CrMo2Si in #40 | r2SCAN | mean distance from Cr to its 14 nearest neighbours 2.766 Å